DFT results

compound & symmetry & case & functional & remark & result \\
\hline
RbTaOIBr$_3$ & P1 & - & r2SCAN+D3(BJ) & - & formation energy -1.8 eV/atom \\
CaCuP2O7 & P21/c & neutral Ca vacancy, Ca-rich & r2SCAN & - & formation energy 10.7 eV \\
Ca$_2$RuIrGaSi & Pmm2 & - & HSE06 & - & lowest optical phonon at the zone centre (negative if imaginary) 131.7 cm⁻¹ \\
ordered Hg$_{0.25}$Cd$_{0.75}$Te & I$\bar{4}$2m & H at an interstitial site (H$_\text{i}$) & HSE06 & - & transition level above valence band (+1/0) 1.15 eV; transition level below conduction band (+1/0) 0.00 eV \\
Na3Hg2In3Te8 & P-4 & - & r2SCAN & without LO-TO splitting & highest zone-center phonon frequency 181 cm-1 \\
Nb$_{48}$Si$_{16}$C & P2 & spin-restricted & r2SCAN & - & formation energy -0.5 eV/atom \\
WCrMn & Imma & - & r2SCAN & - & nearest neighbours (Cr–Cr) 2.35 Å; nearest neighbours (Cr–Mn) 2.39 Å; nearest neighbours (W–Mn) 2.78 Å \\
ordered Ba$_{0.5}$Sr$_{0.5}$CuSeF & P4mm & - & r2SCAN & - & highest phonon frequency 368 cm-1; highest longitudinal phonon frequency at gamma 368 cm-1; mean phonon frequency 144 cm-1; Debye temperature of the mean phonon frequency 277 K; widest phonon gap 11 cm-1; zero point energy 26.9 meV/atom \\
YTiO$_3$ & Cc & absolute temperature 600 K & r2SCAN+U & - & median free path (heat carriers) 22 nm; median speed (heat carriers) 3.7 km/s; median lifetime (heat carriers) 5.3 ps \\
ordered ZnSe$_{0.125}$Te$_{0.875}$ & Pmm2 & shear strain of +3.6% between the [100] and [001] directions & vdW-DF & - & computed band gap 1.1 eV \\
C$_7$H$_5$Br$_2$NS & P2$_1$/c & - & r2SCAN+rVV10 & - & mean electron effective mass 3.00 m_e \\
Cs2SrMnBr6 & P-3m1 & (10-10) surface, 13.3 Å film & WC & - & net magnetic moment 0.5 μB/atom \\
Ba$_6$Hf$_4$O$_{13}$ & P4/mmm & - & r2SCAN & - & shear modulus 71 GPa; Young's modulus 175 GPa \\
half-Heusler LiAlGe & - & Al antisite on the Li site (Al$_\text{Li}$) & r2SCAN with HSE06 band edges & further charges may be stable & transition level above valence band (+2/+1) 0.37 eV; transition level below conduction band (+2/+1) 0.05 eV; transition level above valence band (+1/0) 0.40 eV; transition level below conduction band (+1/0) 0.01 eV \\
BaNbO$_3$ (100) covered by Al (100) & - & - & r2SCAN+rVV10 & - & work of separation 1.78 J/m²; shortest distance across 2.04 Å; contact potential 1.98 eV \\
RbYbP$_4$O$_{12}$ & P2$_1$/c & - & HSE06 & - & computed least direct gap 5.02 eV \\
BaMn$_2$(P$_2$O$_7$)$_2$ & P$\bar{1}$ & - & r2SCAN+U & - & distance to the next valence band of its spin 0.67 eV \\
La3BeAlS7 & P63 & at 300 K & r2SCAN & - & lattice thermal conductivity within one 100 nm grain (a) 1.2 W/(m K); lattice thermal conductivity within one 100 nm grain (b) 1.2 W/(m K); lattice thermal conductivity within one 100 nm grain (c) 2.3 W/(m K) \\
Ti4Cd4B7 & P-3m1 & - & r2SCAN & - & volume 12 Å³/atom \\
Ba$_3$MgIn$_2$ & P4/mmm & - & r2SCAN & - & volume 40 Å³/atom \\
Cs$_2$UO$_2$(P$_2$O$_7$) & Pmmn & - & r2SCAN & - & electron density of states mass 37 m_e; effective density of conduction states at 300 K 5.7e+21 per cm³; distance to the next conduction band 0.00 eV; hole mass 7.8 m_e; hole density of states mass 5.9 m_e; effective density of valence states at 300 K 3.6e+20 per cm³ \\
AuIr$_2$Te$_4$ & Fd$\bar{3}$m & - & r2SCAN+rVV10 & - & bulk modulus 99 GPa \\
orthorhombic barium cerium oxide & Pnma & - & r2SCAN & - & electrons per atom (filled shells, Ba 5p) 5.9; band centre from the valence band top (filled shells, Ba 5p) -10.72 eV; electrons per atom (filled shells, Ce 5d) 1.5; band centre from the valence band top (filled shells, Ce 5d) -2.18 eV; electrons per atom (filled shells, Ce 4f) 0.9; band centre from the valence band top (filled shells, Ce 4f) -0.91 eV \\
Cs$_2$NaTaTeSe$_3$ & Cm & - & PBEsol & - & bulk modulus 14 GPa \\